Calculated properties

Cr₂Cs₃Cl₉ in P6₃/mmc by r2SCAN+U+rVV10 → hull distance 0.0 meV/atom, ρ_calc 3.47 g/cm3
Rb2TlTaS4 in I-4 by HSE → calculated smallest valence-to-conduction band separation at the same k-point 2.73 eV, calculated band gap including spin-orbit coupling 2.46 eV, calculated min. direct gap (incl. SOC) 2.64 eV
InGa2AlAs4 in R3m by SCAN → V/N 24.1 A^3/atom
NiZr₂Sb in P2₁/m by r²SCAN → avg. Bader vol. (Zr) 15.8 Å³, avg. Bader vol. (Ni) 19.6 Å³, avg. Bader vol. (Sb) 28.0 Å³